We ran PBEsol on Mg2CuAlS4 (I-42m) and found that its unit cell volume (Z = 2) is 324.4 Å³ and its volume per atom is 20.28 Å³.
We ran MACE-MPA-0 (machine-learned potential) on TiWSi2 (Pmn21, #31) (remark: doubtful: it relaxed to a cell whose proportions differ from the given one's by over 8%) and found that its unit cell volume (Z = 2) is 114.9 Å³ and its volume per atom is 14.36 Å³.
When SnAlPt5 (P4/mmm, #123) is calculated with LDA, the unit cell volume (7 atoms) is 112.8 Å³ and the volume per atom is 16.12 Å³.
We ran PBEsol on Ni7Fe2 (P-62m, #189) and found that its unit cell volume is 95.75 Å³ and its number of formula units Z is 1.
We ran GFN1-xTB (tight binding) on SnGe (Pmna) and found that its unit cell volume is 226.1 Å³ and its number of formula units Z is 4.
When Sn2NbHfS8 (Cm, #8) is calculated with LDA, the unit cell volume is 502.0 Å³ and the number of formula units Z is 2.
When Cr2GdGe2C (P4/mmm, #123) is calculated with r2SCAN, the unit cell volume is 89.40 Å³ and the number of formula units Z is 1.
We ran PBEsol on GaRu2La (Cmcm, #63) and found that its unit cell volume (16 atoms) is 310.5 Å³ and its volume per atom is 19.40 Å³.
We ran PBEsol on chalcopyrite GaCuS2 (I-42d, #122) and found that its unit cell volume (Z = 4) is 292.6 Å³.
When CrSeBr (F-43m, #216) is calculated with r2SCAN+rVV10, the unit cell volume (48 atoms) is 1128 Å³.
We ran r2SCAN on Ir3CoFe4 (P4/mmm, #123) and found that its unit cell volume is 103.8 Å³ and its number of atoms in the cell is 8.
We ran r2SCAN on B1 ZrC and found that its unit cell volume is 104.7 Å³ and its number of atoms in the cell is 8.
When InBa2O4 (I4/mmm, #139) is calculated with PBEsol, the unit cell volume (14 atoms) is 232.0 Å³.
When ZnCa2S3 (P-3m1, #164) is calculated with WC, the unit cell volume is 120.0 Å³ and the number of atoms in the cell is 6.
We ran r2SCAN on wurtzite AlAs (P63mc) and found that its unit cell volume is 91.48 Å³, its number of formula units Z is 2 and its volume per atom is 22.87 Å³.
When MgCd4S4Te (I-4m2, #119) is calculated with r2SCAN, the unit cell volume is 531.2 Å³, the number of formula units Z is 2 and the volume per atom is 26.56 Å³.
We ran r2SCAN+U on Mg2FeGaAl2O8 (P2221) and found that its unit cell volume is 280.3 Å³ and its number of atoms in the cell is 28.
When SnPtNi6 (Fm-3m, #225) is calculated with r2SCAN, the unit cell volume (Z = 4) is 391.0 Å³.
We ran MACE-MPA-0 (machine-learned potential) on Co2CuO4 (R3m, #160) and found that its unit cell volume (hexagonal axes, Z = 6) is 420.6 Å³.
When HHgOF (Pmn21, #31) is calculated with SevenNet-0+D3(BJ) (machine-learned potential), the unit cell volume is 100.2 Å³ and the number of formula units Z is 2.
We ran r2SCAN on K2H2S (I4/mmm, #139) and found that its unit cell volume (10 atoms) is 204.7 Å³.
When ZnPtScMg (F-43m, #216) is calculated with r2SCAN, the unit cell volume is 271.1 Å³ and the number of formula units Z is 4.
When In2GaAlSb3P (Cm) is calculated with rMS-RPBEl, the unit cell volume (16 atoms) is 483.6 Å³ and the volume per atom is 30.23 Å³.
When ordered In0.5Ga0.5Se (P42/m, #84) is calculated with HSE06, the unit cell volume (8 atoms) is 310.2 Å³ and the volume per atom is 38.77 Å³.
We ran HSE06 on NbRuK2O6 (Fm-3m, #225) and found that its unit cell volume is 482.4 Å³, its number of atoms in the cell is 40 and its volume per atom is 12.06 Å³.
We ran SevenNet-l3i5 (machine-learned potential) on Cu2PtSc3 (P2/m, #10) and found that its unit cell volume (Z = 1) is 105.5 Å³.
We ran r2SCAN+rVV10 on WYN2 (Pnma, #62) and found that its unit cell volume (Z = 4) is 190.1 Å³.
When NaMgF3 (Pnma) is calculated with r2SCAN, the unit cell volume (Z = 4) is 220.6 Å³.
We ran PBEsol on HgGeSb2 (I-42d, #122) and found that its unit cell volume is 497.0 Å³ and its number of atoms in the cell is 16.
We ran r2SCAN on Nb2TaHfC4 (I-4m2, #119) and found that its unit cell volume is 183.7 Å³, its number of formula units Z is 2 and its volume per atom is 11.48 Å³.
When NbCrCaSrO6 (Pc, #7) is calculated with r2SCAN+U, the unit cell volume (Z = 2) is 238.0 Å³ and the volume per atom is 11.90 Å³.
When RhMgSi (Pnma, #62) is calculated with r2SCAN, the unit cell volume (12 atoms) is 183.7 Å³.